Computed values

terbium cobalt nickel phosphide (TbCoNiP3) in I4/mmm, No. 139
functional: DFT-PBE
unit-cell volume: 345.4 Å³
number of formula units Z: 4
volume per atom: 14.39 Å³

MgGaS2Cl in P-3m1
functional: DFT (r2SCAN)
unit cell volume (10 atoms): 219.5 Å³

D03 Fe3Ga in Fm-3m
functional: DFT-PBE
unit cell volume (16 atoms): 190.8 Å³

silver chromium fluoride (AgCrF4) in Cmmm, No. 65
functional: r²SCAN+U
volume of the conventional unit cell (Z = 2): 170.3 Å³

Al3InBAs5 in R3m, No. 160
functional: GFN1-xTB (tight binding)
cell volume (hexagonal axes, 30 atoms): 621.2 Å³

yttrium aluminum germanide (YAlGe) in I4/mmm, No. 139
functional: DFT (r2SCAN)
cell volume: 243.4 Å³
number of formula units Z: 4

Rb3Se2O8 in C2/m, No. 12
functional: DFT (r2SCAN)
cell volume V (26 atoms): 468.5 Å³

Mn2Ga2AlIn in Cm
functional: DFT (r2SCAN)
remark: doubtful
cell volume V: 850.4 Å³
number of formula units Z: 8